Computed values

Crystal & Symmetry & System & Method & Result \\
\hline
Y$_{3}$Rh$_{4}$Ge$_{4}$ & Immm, orthorhombic & - & r²SCAN & average volume per atom 17.9 Å³/atom \\
Sn (110) [I4$_{1}$/amd]/Cu$_{2}$CdSiSe$_{4}$ (010) [Pmn2$_{1}$] & - & - & r2SCAN+rVV10 & minimum interfacial distance 2.60 Å; interfacial dipole shift 0.142 eV \\
SnBr$_{2}$ & C2/m, monoclinic & pressure: 6 GPa & rVV10 & softest optical mode frequency at q = 0 (negative if unstable) 39.28 cm^-1 \\
Ba$_{2}$NF & P$\bar{3}$m1, trigonal & - & r²SCAN & magnitude of the N quadrupole coupling constant 0.229 MHz; highest ν$_{NQR}$(N) 0.172 MHz; zz component of the F electric-field-gradient tensor in its principal axis system -0.54 ×10²¹ V/m²; electric field gradient asymmetry η at the fluorine nucleus 0.00 \\